Calculated properties

formula  space group  case  method  result
HfZrSe₂Te₂  No. 8  -  optB86b-vdW  electronic DOS in a window of about ±0.2 eV centered on the Fermi energy 0.185 states/eV per atom
C₁₄H₁₂N₂O₂  No. 7  -  hybrid DFT (HSE06)  calculated smallest direct band-gap energy E_g,dir 3.20 eV; calculated E_g (with SOC) 2.94 eV
P42/mnm TaO2(100) on P63/mmc Ti2AlN(0001)  -  -  r2SCAN+rVV10  work of separation 3.93 J/m²; minimum atom–atom distance between film and substrate 2.13 Å; work function of TaO₂ minus that of Ti₂AlN -0.92 eV
Cd₂ZnTe₂Se  No. 36  n-type carriers  r2SCAN + SOC  Seebeck coefficient α for a doping density of 1e+18/cm³ at 900 K -355 μV/K; Seebeck coefficient α for a doping density of 1e+19/cm³ at 900 K -174 μV/K
Nb₄S₅Se₃  No. 156  -  rVV10  elastic stiffness coefficient c33 49.30 GPa; elastic stiffness coefficient c44 3.71 GPa; ν (Hill average) 0.333
TlY₂CuSe₄  No. 63  -  r2SCAN+rVV10  EFG tensor eigenvalue V_zz for Tl 6.68 ×10²¹ V/m²; EFG asymmetry (Tl) 0.21; EFG tensor eigenvalue V_zz for Y 0.63 ×10²¹ V/m²; EFG asymmetry (Y) 0.26; EFG tensor eigenvalue V_zz for Cu 2.33 ×10²¹ V/m²; EFG asymmetry (Cu) 0.94
V₄OF₁₁  No. 1  -  hybrid DFT (HSE06)  magnitude of the largest V magnetic moment within atomic spheres 1.54 μB; magnitude of the largest O magnetic moment within atomic spheres 0.16 μB
zinc phosphorus trisulfide  No. 12  chlorine substituting for sulfur (Cl_S), site 8j at 0.25 0.33 0.25  r2SCAN+rVV10 with HSE06 band edges  ZPL (e⁻ capture at q = 0) 1.71 eV; reorganisation energy λ for electron capture by a centre of charge 0 0.93 eV; mean phonon energy ħω for electron capture at q = 0 32 meV; Huang–Rhys factor S (lower bound, electron capture, q = 0) 29.2; classical activation energy for non-radiative electron capture by a centre of charge 0 0.17 eV; emission peak energy for radiative electron capture in charge state 0 0.79 eV